First-principles data

WTeSe [P-6m2], at 300 K; r2SCAN+rVV10; median group velocity of heat-carrying phonons along the direction of highest thermal conductivity 1.9 km s⁻¹; median lifetime of the phonons responsible for heat conduction along the easiest heat-flow direction 41 ps
BaGe4O9 [P321], at 600 K; r2SCAN; median group velocity of heat-carrying phonons along the direction of highest thermal conductivity 1.7 km s⁻¹; median lifetime of the phonons responsible for heat conduction along the easiest heat-flow direction 2.9 ps
AuSiF6 [P-1], for T = 300 K; r2SCAN+rVV10; median velocity of the phonons responsible for heat conduction 2.3 km s⁻¹
KYSiS4 [P2_1], for T = 600 K; r2SCAN; median v_g (heat carriers, lowest-κ direction) 1.5 km s⁻¹; κ-weighted median phonon lifetime for transport along the least conductive direction 4.4 ps